Computed values

crystal	space group	method	result
Cu5EuKPd5	Cmm2	PET-OMat-S (machine-learned potential)	unit cell volume 418.7 Å³; number of atoms in the cell 24; volume per atom 17.45 Å³
LaIrSi-type AsBaPt	-	PBE	cell volume (Z = 4) 321.6 Å³
IrNi3Si5Ti3	R3m	r²SCAN	unit cell volume (hexagonal axes) 530.0 Å³; number of formula units Z 3
S4SnW	P-6m2	rev-vdW-DF2	unit cell volume (Z = 1) 120.3 Å³
AsS (arsenic monosulfide)	P63/mmc	r²SCAN+D3(BJ)	unit-cell volume 73.35 Å³; number of formula units Z 2
Ge3LaPt5	Cmcm	r²SCAN	volume of the conventional unit cell 662.0 Å³; number of atoms in the cell 36
B4InP5	R3m	PET-OMat-S (machine-learned potential)	unit cell volume (hexagonal axes, Z = 3) 432.2 Å³; volume per atom 14.41 Å³
As2B5PSb2	Imm2	HSE12s	conventional cell volume (Z = 2) 294.4 Å³